DFT results

GGA-PBE predicts that tetragonal thallium indium ditelluride [I4/mcm] has a unit cell volume of 557.5 Å³ and a number of formula units Z of 4.